formula  symmetry  theory  E_ST (electron) [eV]  depth of the electron polaron state below the conduction band minimum [eV]
BaYCl₅  C2/c, No. 15  DFT (r2SCAN)  0.45  1.19